When InNiSb (space group F-43m, No. 216) is calculated with PBEsol+DMFT, the electronic heat capacity coefficient is 3.009 mJ/(mol K²).
When YZr2Fe9 (space group R-3m) is calculated with DFT (r2SCAN), the energy above the convex hull is 0.0 meV/atom, the E_coh is 4.91 eV atom⁻¹, the electronic density of states at the Fermi level N(E_F) is 0.49 per eV per atom, the bare electronic specific heat coefficient γ is 13.8 mJ/(mol K²) and the D_calc is 7.28 g cm⁻³.
When CrP (space group I4₁md, No. 109) (on the lattice of VP) is calculated with PBEsol+DMFT, the electronic heat capacity coefficient is 9.688 mJ/(mol K²).
We ran DFT (r2SCAN) on RhIr₃Ga₄ (space group P4/mmm, No. 123) and found that its energy above the convex hull is 5 meV/atom, its E_coh is 5.28 eV atom⁻¹, its electronic density of states at the Fermi level N(E_F) is 0.34 per eV per atom, its bare electronic specific heat coefficient γ is 6.40 mJ/(mol K²), its D_calc is 14.44 g cm⁻³ and its SOC-corrected formation energy is -0.488 eV atom⁻¹.
When RhSn₂ (space group I4/mcm, No. 140) is calculated with PBEsol+DMFT, the electronic heat capacity coefficient is 2.898 mJ/(mol K²).
We ran r2SCAN+U on ZnInMoO₄ (space group Imma, No. 74) and found that its vib. entropy (50 K) is 8.4 J/(mol K), its vib. entropy (100 K) is 33.6 J/(mol K), its vib. entropy (200 K) is 89.6 J/(mol K), its vib. entropy (298 K) is 139.3 J/(mol K), its vib. entropy (600 K) is 245.7 J/(mol K) and its vib. entropy (1000 K) is 331.8 J/(mol K).
We ran PBEsol+DMFT on TiNbN (space group P4/nmm, No. 129) and found that its electronic heat capacity coefficient is 3.138 mJ/(mol K²).
We ran self-consistent phonons (a learned potential corrected by r2SCAN, on DFT's structure as the potential relaxed it when warm) on Y5Ti3N8 (space group R-3m) (temperature: 300) and found that its vibrational entropy at 300 K from SCPH with an r2SCAN-corrected machine-learning potential is 309 J/(mol K), its minimum T with no imaginary phonon modes (SCPH + r²SCAN-corrected MLIP) is 0.0 K and its degree of anharmonicity σ at 300 K from SCPH with a machine-learned potential corrected to r2SCAN, neglecting zero-point vibrations is 0.21.
We ran DFT (r2SCAN) on Ti₃CoAl₃Ge₂ (space group P-62m, No. 189) and found that its energy above the convex hull is 70 meV/atom, its E_coh is 4.67 eV atom⁻¹, its electronic density of states at the Fermi level N(E_F) is 0.50 per eV per atom, its bare electronic specific heat coefficient γ is 10.62 mJ/(mol K²) and its D_calc is 5.25 g cm⁻³.
We ran PBEsol+DMFT on Ti2Pt2S3Se5 (space group Pm) (+0.75% uniaxial strain along [001]) and found that its electronic heat capacity coefficient is 2.15 mJ/(mol K²).
When NbWFe4 (space group F-43m) is calculated with DFT (r2SCAN), the energy above the convex hull is 81 meV/atom, the E_coh is 5.46 eV atom⁻¹, the electronic density of states at the Fermi level N(E_F) is 0.59 per eV per atom, the bare electronic specific heat coefficient γ is 8.34 mJ/(mol K²), the D_calc is 10.45 g cm⁻³ and the SOC-corrected formation energy is 0.058 eV atom⁻¹.
We ran r2SCAN+rVV10 on a-Ge₃₄Sb₁₉Te₄₇ (remark: a learned potential made the glass) and found that its vibrational entropy S_vib at 300 K is 5.59 k_B per atom and its zero-point energy (ZPE) is 20.2 meV/atom.